{"compound": "LaCrO4", "space_group": "P21/c", "method": "r2SCAN+U", "vibrational entropy (50 K) [J/(mol K)]": 10.8, "vibrational entropy (100 K) [J/(mol K)]": 37.8, "vibrational entropy (200 K) [J/(mol K)]": 90.0, "vibrational entropy (298 K) [J/(mol K)]": 132.0, "vibrational entropy (600 K) [J/(mol K)]": 220.8, "vibrational entropy (1000 K) [J/(mol K)]": 292.8}
{"compound": "hafnium germanide (Hf5Ge3)", "space_group": "P63/mcm, no. 193", "method": "r²SCAN", "vibrational entropy (50 K) [J/(mol K)]": 29.6, "vibrational entropy (100 K) [J/(mol K)]": 101.6, "vibrational entropy (200 K) [J/(mol K)]": 213.6, "vibrational entropy (298 K) [J/(mol K)]": 288.0, "vibrational entropy (600 K) [J/(mol K)]": 424.0, "vibrational entropy (1000 K) [J/(mol K)]": 524.8}
{"compound": "bismuth indium sulfide (Bi2In4S9)", "space_group": "P-3c1, no. 165", "method": "r²SCAN", "vibrational entropy (50 K) [J/(mol K)]": 74, "vibrational entropy (100 K) [J/(mol K)]": 195, "vibrational entropy (200 K) [J/(mol K)]": 392, "vibrational entropy (298 K) [J/(mol K)]": 526, "vibrational entropy (600 K) [J/(mol K)]": 778, "vibrational entropy (1000 K) [J/(mol K)]": 968}
{"compound": "LuPd2Sn intermetallic", "space_group": "Fm-3m, no. 225", "method": "r²SCAN", "vibrational entropy (50 K) [J/(mol K)]": 35.2, "vibrational entropy (100 K) [J/(mol K)]": 84.4, "vibrational entropy (200 K) [J/(mol K)]": 147.2, "vibrational entropy (298 K) [J/(mol K)]": 186.0, "vibrational entropy (600 K) [J/(mol K)]": 254.8, "vibrational entropy (1000 K) [J/(mol K)]": 305.6}
{"compound": "magnesium vanadium oxide (Mg2V3O8)", "space_group": "C2/m, no. 12", "method": "r2SCAN+U", "vibrational entropy (50 K) [J/(mol K)]": 6, "vibrational entropy (100 K) [J/(mol K)]": 35, "vibrational entropy (200 K) [J/(mol K)]": 122, "vibrational entropy (298 K) [J/(mol K)]": 205, "vibrational entropy (600 K) [J/(mol K)]": 396, "vibrational entropy (1000 K) [J/(mol K)]": 552}
{"compound": "spinel Cu2GeO4", "space_group": "I41/amd", "method": "r²SCAN", "vibrational entropy (50 K) [J/(mol K)]": 8.4, "vibrational entropy (100 K) [J/(mol K)]": 32.9, "vibrational entropy (200 K) [J/(mol K)]": 88.2, "vibrational entropy (298 K) [J/(mol K)]": 135.8, "vibrational entropy (600 K) [J/(mol K)]": 239.4, "vibrational entropy (1000 K) [J/(mol K)]": 324.1}
{"compound": "lutetium zirconium oxide (Lu4Zr3O12)", "space_group": "P1, no. 1", "method": "r²SCAN", "vibrational entropy (50 K) [J/(mol K)]": 28, "vibrational entropy (100 K) [J/(mol K)]": 99, "vibrational entropy (200 K) [J/(mol K)]": 255, "vibrational entropy (298 K) [J/(mol K)]": 390, "vibrational entropy (600 K) [J/(mol K)]": 678, "vibrational entropy (1000 K) [J/(mol K)]": 910}
{"compound": "Cu2FeSnSe4", "space_group": "I-42m", "method": "r²SCAN", "vibrational entropy (50 K) [J/(mol K)]": 44.0, "vibrational entropy (100 K) [J/(mol K)]": 117.6, "vibrational entropy (200 K) [J/(mol K)]": 230.4, "vibrational entropy (298 K) [J/(mol K)]": 304.8, "vibrational entropy (600 K) [J/(mol K)]": 440.8, "vibrational entropy (1000 K) [J/(mol K)]": 541.6}
{"compound": "SbP5", "space_group": "Cm, no. 8", "method": "r2SCAN+rVV10", "vibrational entropy (50 K) [J/(mol K)]": 22.8, "vibrational entropy (100 K) [J/(mol K)]": 57.0, "vibrational entropy (200 K) [J/(mol K)]": 118.8, "vibrational entropy (298 K) [J/(mol K)]": 167.4, "vibrational entropy (600 K) [J/(mol K)]": 264.0, "vibrational entropy (1000 K) [J/(mol K)]": 338.4}
{"compound": "SrZn2WN4", "space_group": "I-42m", "method": "r²SCAN", "vibrational entropy (50 K) [J/(mol K)]": 16.0, "vibrational entropy (100 K) [J/(mol K)]": 54.4, "vibrational entropy (200 K) [J/(mol K)]": 126.4, "vibrational entropy (298 K) [J/(mol K)]": 184.0, "vibrational entropy (600 K) [J/(mol K)]": 304.0, "vibrational entropy (1000 K) [J/(mol K)]": 401.6}
{"compound": "thallium tin chloride (Tl2SnCl6)", "space_group": "Fm-3m, no. 225", "method": "r2SCAN+rVV10", "vibrational entropy (50 K) [J/(mol K)]": 100.8, "vibrational entropy (100 K) [J/(mol K)]": 194.4, "vibrational entropy (200 K) [J/(mol K)]": 321.3, "vibrational entropy (298 K) [J/(mol K)]": 404.1, "vibrational entropy (600 K) [J/(mol K)]": 557.1, "vibrational entropy (1000 K) [J/(mol K)]": 670.5}
{"compound": "Ba3ZnB5O10(PO4)", "space_group": "Pmn21, no. 31", "method": "r²SCAN", "vibrational entropy (50 K) [J/(mol K)]": 38, "vibrational entropy (100 K) [J/(mol K)]": 122, "vibrational entropy (200 K) [J/(mol K)]": 276, "vibrational entropy (298 K) [J/(mol K)]": 408, "vibrational entropy (600 K) [J/(mol K)]": 713, "vibrational entropy (1000 K) [J/(mol K)]": 984}
{"compound": "barium magnesium uranium sulfide (Ba3MgUS6)", "space_group": "R-3c, no. 167", "method": "r2SCAN+rVV10", "vibrational entropy (50 K) [J/(mol K)]": 44, "vibrational entropy (100 K) [J/(mol K)]": 132, "vibrational entropy (200 K) [J/(mol K)]": 276, "vibrational entropy (298 K) [J/(mol K)]": 375, "vibrational entropy (600 K) [J/(mol K)]": 560, "vibrational entropy (1000 K) [J/(mol K)]": 700}
{"compound": "CsEuSiS4", "space_group": "P212121, no. 19", "method": "r2SCAN+rVV10", "vibrational entropy (50 K) [J/(mol K)]": 37.8, "vibrational entropy (100 K) [J/(mol K)]": 91.7, "vibrational entropy (200 K) [J/(mol K)]": 176.4, "vibrational entropy (298 K) [J/(mol K)]": 235.9, "vibrational entropy (600 K) [J/(mol K)]": 350.0, "vibrational entropy (1000 K) [J/(mol K)]": 437.5}
{"compound": "Zn3In2F8", "space_group": "C2/m", "method": "r2SCAN+rVV10", "vibrational entropy (50 K) [J/(mol K)]": 57, "vibrational entropy (100 K) [J/(mol K)]": 142, "vibrational entropy (200 K) [J/(mol K)]": 290, "vibrational entropy (298 K) [J/(mol K)]": 399, "vibrational entropy (600 K) [J/(mol K)]": 612, "vibrational entropy (1000 K) [J/(mol K)]": 775}
{"compound": "Ba3SiS5", "space_group": "Pnma, no. 62", "method": "r2SCAN+rVV10", "vibrational entropy (50 K) [J/(mol K)]": 41.4, "vibrational entropy (100 K) [J/(mol K)]": 115.2, "vibrational entropy (200 K) [J/(mol K)]": 228.6, "vibrational entropy (298 K) [J/(mol K)]": 306.9, "vibrational entropy (600 K) [J/(mol K)]": 455.4, "vibrational entropy (1000 K) [J/(mol K)]": 567.9}
{"compound": "K2S2O7", "space_group": "C2/c", "measured": "standard entropy 255 J/(mol K) (298 K)", "method": "r²SCAN", "vibrational entropy (50 K) [J/(mol K)]": 32, "vibrational entropy (100 K) [J/(mol K)]": 88, "vibrational entropy (200 K) [J/(mol K)]": 178, "vibrational entropy (298 K) [J/(mol K)]": 245, "vibrational entropy (600 K) [J/(mol K)]": 395, "vibrational entropy (1000 K) [J/(mol K)]": 521}
{"compound": "Cd2Os(CN)6", "space_group": "P-31m, no. 162", "method": "r²SCAN", "vibrational entropy (50 K) [J/(mol K)]": 34, "vibrational entropy (100 K) [J/(mol K)]": 99, "vibrational entropy (200 K) [J/(mol K)]": 216, "vibrational entropy (298 K) [J/(mol K)]": 310, "vibrational entropy (600 K) [J/(mol K)]": 513, "vibrational entropy (1000 K) [J/(mol K)]": 681}
{"compound": "cesium lanthanum iodide (Cs3LaI6)", "space_group": "P42/m, no. 84", "method": "r2SCAN+rVV10", "vibrational entropy (50 K) [J/(mol K)]": 184, "vibrational entropy (100 K) [J/(mol K)]": 332, "vibrational entropy (200 K) [J/(mol K)]": 498, "vibrational entropy (298 K) [J/(mol K)]": 596, "vibrational entropy (600 K) [J/(mol K)]": 769, "vibrational entropy (1000 K) [J/(mol K)]": 896}
{"compound": "CoB", "space_group": "Pnma", "measured": "standard entropy 30.5 J/(mol K) (B27, 298 K)", "method": "r²SCAN", "vibrational entropy (50 K) [J/(mol K)]": 0.6, "vibrational entropy (100 K) [J/(mol K)]": 4.6, "vibrational entropy (200 K) [J/(mol K)]": 17.2, "vibrational entropy (298 K) [J/(mol K)]": 29.6, "vibrational entropy (600 K) [J/(mol K)]": 58.4, "vibrational entropy (1000 K) [J/(mol K)]": 82.2}
{"compound": "Sb2Te3", "space_group": "P-3m1, no. 164", "measured": "Sb2Te3 (R-3m): standard entropy 56 cal/(mol K) (298 K)", "method": "r2SCAN+rVV10", "vibrational entropy (50 K) [J/(mol K)]": 47.0, "vibrational entropy (100 K) [J/(mol K)]": 111.5, "vibrational entropy (200 K) [J/(mol K)]": 191.0, "vibrational entropy (298 K) [J/(mol K)]": 239.5, "vibrational entropy (600 K) [J/(mol K)]": 326.0, "vibrational entropy (1000 K) [J/(mol K)]": 389.5}
{"compound": "Y2Se2S", "space_group": "Cmcm, no. 63", "method": "r²SCAN", "vibrational entropy (50 K) [J/(mol K)]": 19.5, "vibrational entropy (100 K) [J/(mol K)]": 62.5, "vibrational entropy (200 K) [J/(mol K)]": 130.5, "vibrational entropy (298 K) [J/(mol K)]": 176.5, "vibrational entropy (600 K) [J/(mol K)]": 261.0, "vibrational entropy (1000 K) [J/(mol K)]": 324.5}
{"compound": "thallium samarium sulfide (TlSmS2)", "space_group": "R-3m, no. 166", "method": "r2SCAN+rVV10", "vibrational entropy (50 K) [J/(mol K)]": 32.0, "vibrational entropy (100 K) [J/(mol K)]": 70.0, "vibrational entropy (200 K) [J/(mol K)]": 125.6, "vibrational entropy (298 K) [J/(mol K)]": 162.8, "vibrational entropy (600 K) [J/(mol K)]": 230.4, "vibrational entropy (1000 K) [J/(mol K)]": 281.2}
{"compound": "pyrite-type MgSe2", "space_group": "Pa-3, no. 205", "method": "r²SCAN", "vibrational entropy (50 K) [J/(mol K)]": 10.2, "vibrational entropy (100 K) [J/(mol K)]": 33.6, "vibrational entropy (200 K) [J/(mol K)]": 73.2, "vibrational entropy (298 K) [J/(mol K)]": 100.2, "vibrational entropy (600 K) [J/(mol K)]": 150.9, "vibrational entropy (1000 K) [J/(mol K)]": 188.7}
{"compound": "β-Gd2B4O9", "method": "r²SCAN", "vibrational entropy (50 K) [J/(mol K)]": 10, "vibrational entropy (100 K) [J/(mol K)]": 44, "vibrational entropy (200 K) [J/(mol K)]": 120, "vibrational entropy (298 K) [J/(mol K)]": 194, "vibrational entropy (600 K) [J/(mol K)]": 380, "vibrational entropy (1000 K) [J/(mol K)]": 548}
{"compound": "zirconium tin oxide (ZrSn2O6)", "space_group": "P-31m, no. 162", "method": "r²SCAN", "vibrational entropy (50 K) [J/(mol K)]": 7.2, "vibrational entropy (100 K) [J/(mol K)]": 33.3, "vibrational entropy (200 K) [J/(mol K)]": 98.1, "vibrational entropy (298 K) [J/(mol K)]": 158.4, "vibrational entropy (600 K) [J/(mol K)]": 292.5, "vibrational entropy (1000 K) [J/(mol K)]": 401.4}
{"compound": "ScAlTeO6", "space_group": "P-31c", "method": "r²SCAN", "vibrational entropy (50 K) [J/(mol K)]": 3.6, "vibrational entropy (100 K) [J/(mol K)]": 20.7, "vibrational entropy (200 K) [J/(mol K)]": 72.9, "vibrational entropy (298 K) [J/(mol K)]": 126.9, "vibrational entropy (600 K) [J/(mol K)]": 253.8, "vibrational entropy (1000 K) [J/(mol K)]": 361.8}
{"compound": "GaAlAsP", "space_group": "R3m", "method": "r²SCAN", "vibrational entropy (50 K) [J/(mol K)]": 8.4, "vibrational entropy (100 K) [J/(mol K)]": 30.0, "vibrational entropy (200 K) [J/(mol K)]": 72.0, "vibrational entropy (298 K) [J/(mol K)]": 104.8, "vibrational entropy (600 K) [J/(mol K)]": 169.6, "vibrational entropy (1000 K) [J/(mol K)]": 219.6}
{"compound": "1T-PtSe2", "space_group": "P-3m1", "method": "r2SCAN+rVV10", "vibrational entropy (50 K) [J/(mol K)]": 9.9, "vibrational entropy (100 K) [J/(mol K)]": 32.7, "vibrational entropy (200 K) [J/(mol K)]": 72.9, "vibrational entropy (298 K) [J/(mol K)]": 100.2, "vibrational entropy (600 K) [J/(mol K)]": 150.9, "vibrational entropy (1000 K) [J/(mol K)]": 188.7}
{"compound": "zinc antimonide (Zn3Sb2)", "space_group": "C2/m, no. 12", "measured": "Zn3Sb2 (phase not stated): standard entropy 256 J/(mol K) (298 K)", "method": "r2SCAN+rVV10", "vibrational entropy (50 K) [J/(mol K)]": 43.0, "vibrational entropy (100 K) [J/(mol K)]": 96.5, "vibrational entropy (200 K) [J/(mol K)]": 170.5, "vibrational entropy (298 K) [J/(mol K)]": 217.5, "vibrational entropy (600 K) [J/(mol K)]": 303.0, "vibrational entropy (1000 K) [J/(mol K)]": 366.5}
{"compound": "Sr3TiGe2O9", "space_group": "P-3m1, no. 164", "method": "r²SCAN", "vibrational entropy (50 K) [J/(mol K)]": 14, "vibrational entropy (100 K) [J/(mol K)]": 66, "vibrational entropy (200 K) [J/(mol K)]": 190, "vibrational entropy (298 K) [J/(mol K)]": 298, "vibrational entropy (600 K) [J/(mol K)]": 526, "vibrational entropy (1000 K) [J/(mol K)]": 710}
{"compound": "molybdenum selenide (Mo9Se11)", "space_group": "P63/m, no. 176", "method": "r²SCAN", "vibrational entropy (50 K) [J/(mol K)]": 76, "vibrational entropy (100 K) [J/(mol K)]": 230, "vibrational entropy (200 K) [J/(mol K)]": 494, "vibrational entropy (298 K) [J/(mol K)]": 674, "vibrational entropy (600 K) [J/(mol K)]": 1010, "vibrational entropy (1000 K) [J/(mol K)]": 1264}